Calculations on Ba2InNbO6 [Fm-3m] with r²SCAN yield a volume of the unit cell (Z = 4) of 574.0 Å³.

With PET-OMat-S (machine-learned potential), we obtain for InGa2BSb4 [#160] a volume of the unit cell (hexagonal axes, Z = 3) of 684.6 Å³.

Calculations on HgMgSeTe [#123] with GGA-PBE yield a volume of the unit cell (4 atoms) of 104.5 Å³ and a volume per atom of 26.13 Å³.

Calculations on La2Sn2O7 [Fd-3m] with PET-MAD-S 1.6+D3(BJ) (machine-learned potential) yield a volume of the unit cell (Z = 8) of 1223 Å³.

Calculations on ordered BaSb0.75As0.25 [#1] with GGA-PBEsol yield a volume of the unit cell (8 atoms) of 293.6 Å³ and a volume per atom of 36.70 Å³.

With r2SCAN+U+rVV10, we obtain for KHgMnBr6 [#163] a volume of the unit cell (18 atoms) of 580.7 Å³.

With GGA-PBEsol, we obtain for MgMnGe [#129] a volume of the unit cell (Z = 2) of 94.38 Å³.

With r²SCAN, we obtain for TaNi5Zn2 [#139] a volume of the unit cell (16 atoms) of 188.6 Å³.

With OFR2, we obtain for Cs2CaH4 [#139] a volume of the unit cell (14 atoms) of 313.1 Å³ and a volume per atom of 22.37 Å³.

With TM, we obtain for Al4NPAs2 [#111] a volume of the unit cell (8 atoms) of 145.6 Å³.

With r2SCAN+U+rVV10, we obtain for Na4Fe5O10 [#2] a volume of the unit cell of 208.8 Å³, a number of atoms in the cell of 19 and a volume per atom of 10.99 Å³.

With PBE+U, we obtain for Eu3Ni6Ga2 [#229] a volume of the unit cell of 752.0 Å³ and a number of formula units Z of 4.

Calculations on MgZnSnGeO6 [#146] with DFT-LDA yield a volume of the unit cell (hexagonal axes) of 308.0 Å³ and a number of formula units Z of 3.

With r²SCAN, we obtain for Np2NiIr3 [#166] a volume of the unit cell (hexagonal axes) of 311.2 Å³, a number of formula units Z of 3 and a volume per atom of 17.29 Å³.

With GGA-PBE, we obtain for SrZrN2 [#166] a volume of the unit cell (hexagonal axes) of 176.3 Å³ and a number of formula units Z of 3.

Calculations on Sc4Pb3Ge [Cm] with DFT-LDA yield a volume of the unit cell (Z = 2) of 351.2 Å³ and a volume per atom of 21.95 Å³.

With r²SCAN, we obtain for Fe2Co4NiCu [#139] a volume of the unit cell (Z = 2) of 178.6 Å³.

With GGA-PBEsol, we obtain for Ga3Al2P4Sb [Cm] a volume of the unit cell of 436.4 Å³, a number of atoms in the cell of 20 and a volume per atom of 21.82 Å³.

Calculations on NiMn15O32 [R-3m] with r2SCAN+U yield a volume of the unit cell (hexagonal axes) of 1568 Å³ and a number of atoms in the cell of 144.

With AM05, we obtain for Sc3SnGe [#221] a volume of the unit cell of 121.8 Å³ and a number of atoms in the cell of 5.

Calculations on Ni3PtAu4 [#166] with r²SCAN yield a volume of the unit cell (hexagonal axes) of 358.9 Å³, a number of atoms in the cell of 24 and a volume per atom of 14.95 Å³.

Calculations on Ba5Bi5Sb2 [C2/m] with r2SCAN+rVV10 yield a volume of the unit cell (Z = 2) of 948.5 Å³.

With SevenNet-0 (machine-learned potential), we obtain for Co2Pt [#62] a volume of the unit cell (12 atoms) of 152.2 Å³.

With rev-vdW-DF2, we obtain for AuBr [#138] a volume of the unit cell (8 atoms) of 220.2 Å³ and a volume per atom of 27.53 Å³.

With r2SCAN+rVV10, we obtain for Sr3Pa2MgP6 [C2/m] a volume of the unit cell (Z = 2) of 604.3 Å³.

Calculations on ZrGeSi [C2/c] with GGA-PBEsol yield a volume of the unit cell (Z = 4) of 203.0 Å³.

Calculations on FeSnAs [#164] with r2SCAN+rVV10 yield a volume of the unit cell (Z = 26) of 1533 Å³ and a volume per atom of 19.65 Å³.

Calculations on In2Ga2AlAs5 [#119] with GGA-PBEsol yield a volume of the unit cell of 495.7 Å³, a number of formula units Z of 2 and a volume per atom of 24.78 Å³.

With DFT-LDA, we obtain for ordered MoS1.5Se0.5 [#156] a volume of the unit cell (6 atoms) of 105.9 Å³.

Calculations on Ga4NAs3 [#8] with GGA-PBEsol yield a volume of the unit cell of 310.0 Å³, a number of formula units Z of 2 and a volume per atom of 19.38 Å³.

With r2SCAN+rVV10, we obtain for Li4HgCdSn2S8 [#111] a volume of the unit cell of 357.8 Å³ and a number of atoms in the cell of 16.

With DFT-LDA, we obtain for K3Ag3SbAs [#160] a volume of the unit cell (hexagonal axes, Z = 3) of 639.2 Å³.